Computed values

Task: estimate the phonons at Γ and the response to a field (r2SCAN+rVV10) result for cubic silver bismuth selenide (Fd-3m) (temperature: 600, bands: hse06, carriers: electrons, doping: 19).
Answer: AMSET input static dielectric constant ε_0 65.4 and effective energy of the polar optical phonons 18 meV